Computed values

Task: estimate the r2SCAN + SOC result for electrons in low-cristobalite AlPO4 in C2221.
Answer: Seebeck coefficient at 900 K and a carrier concentration of 1e+18 cm⁻³ -559 uV/K, Seebeck coefficient at 900 K and a carrier concentration of 1e+19 cm⁻³ -362 uV/K and Seebeck coefficient at 900 K and a carrier concentration of 1e+20 cm⁻³ -176 uV/K

Q: What does HSE06 + SOC give for holes in the valence band of Nb2Co2GaSb in I-42d, no. 122?
A: The Seebeck coefficient at 900 K and a carrier concentration of 1e+18 cm⁻³ is 685 uV/K, the Seebeck coefficient at 900 K and a carrier concentration of 1e+19 cm⁻³ is 516 uV/K, the Seebeck coefficient at 900 K and a carrier concentration of 1e+20 cm⁻³ is 324 uV/K and the Seebeck coefficient at 900 K and a carrier concentration of 1e+21 cm⁻³ is 168 uV/K.

Q: What does r2SCAN + SOC give for holes in the valence band of HfZrTiNi3PdAs4 in Pm, no. 6 (remark: The undoped crystal's own electrons and holes change the coefficient by 10 μV/K or more up to 10²⁰ per cm³ at 300 K, up to 10²¹ at 600 K and up to 10²¹ at 900 K, and the second set's often at heavier doping and lower temperature too. Those values, of which some even have their sign reversed, hang on the overlap, and on giving electrons and holes the same relaxation time. r2SCAN can close a real gap. HSE06 gives these bands no gap)?
A: The Seebeck coefficient at 900 K and a carrier concentration of 1e+18 cm⁻³ is -13 uV/K, the Seebeck coefficient at 900 K and a carrier concentration of 1e+19 cm⁻³ is -13 uV/K, the Seebeck coefficient at 900 K and a carrier concentration of 1e+20 cm⁻³ is -8 uV/K and the Seebeck coefficient at 900 K and a carrier concentration of 1e+21 cm⁻³ is 24 uV/K.

Task: estimate the HSE06 + SOC result for conduction electrons in Sr2ZnSbP in Cmc21, no. 36.
Answer: Seebeck coefficient at 900 K and a carrier concentration of 1e+18 cm⁻³ -59 uV/K, Seebeck coefficient at 900 K and a carrier concentration of 1e+19 cm⁻³ -376 uV/K, Seebeck coefficient at 900 K and a carrier concentration of 1e+20 cm⁻³ -204 uV/K and Seebeck coefficient at 900 K and a carrier concentration of 1e+21 cm⁻³ -54 uV/K

Task: estimate the HSE06 + SOC result for conduction electrons in Cu2HfTe3 in C2/m, no. 12.
Answer: Seebeck coefficient at 900 K and a carrier concentration of 1e+18 cm⁻³ -4 uV/K, Seebeck coefficient at 900 K and a carrier concentration of 1e+19 cm⁻³ -221 uV/K, Seebeck coefficient at 900 K and a carrier concentration of 1e+20 cm⁻³ -232 uV/K and Seebeck coefficient at 900 K and a carrier concentration of 1e+21 cm⁻³ -71 uV/K

Q: What does r2SCAN + SOC give for electrons in Cs2GeF6 in Fm-3m?
A: The Seebeck coefficient at 900 K and a carrier concentration of 1e+18 cm⁻³ is -571 uV/K, the Seebeck coefficient at 900 K and a carrier concentration of 1e+19 cm⁻³ is -374 uV/K and the Seebeck coefficient at 900 K and a carrier concentration of 1e+20 cm⁻³ is -187 uV/K.

Task: estimate the r2SCAN + SOC result for holes in the valence band of L12 Pt3Pb in Pm-3m, no. 221 (remark: The undoped crystal's own electrons and holes change the coefficient by 10 μV/K or more up to 10²¹ per cm³ at 300 K, up to 10²¹ at 600 K and up to 10²¹ at 900 K, and the second set's often at heavier doping and lower temperature too. Those values hang on the overlap, and on giving electrons and holes the same relaxation time. HSE06 gives these bands no gap).
Answer: Seebeck coefficient at 900 K and a carrier concentration of 1e+18 cm⁻³ 13 uV/K, Seebeck coefficient at 900 K and a carrier concentration of 1e+19 cm⁻³ 13 uV/K, Seebeck coefficient at 900 K and a carrier concentration of 1e+20 cm⁻³ 16 uV/K and Seebeck coefficient at 900 K and a carrier concentration of 1e+21 cm⁻³ 39 uV/K

Task: estimate the r2SCAN + SOC result for conduction electrons in SrAl2Sb2 in R-3m, no. 166 (remark: The undoped crystal's own electrons and holes change the coefficient by 10 μV/K or more up to 10¹⁹ per cm³ at 300 K, up to 10¹⁹ at 600 K and up to 10²⁰ at 900 K, and the second set's often at heavier doping and lower temperature too. Those values hang on the gap, and on giving electrons and holes the same relaxation time. r2SCAN usually makes a gap too narrow. HSE06 gives these bands a gap of 0.29 eV).
Answer: Seebeck coefficient at 900 K and a carrier concentration of 1e+18 cm⁻³ -59 uV/K, Seebeck coefficient at 900 K and a carrier concentration of 1e+19 cm⁻³ -104 uV/K, Seebeck coefficient at 900 K and a carrier concentration of 1e+20 cm⁻³ -218 uV/K and Seebeck coefficient at 900 K and a carrier concentration of 1e+21 cm⁻³ -88 uV/K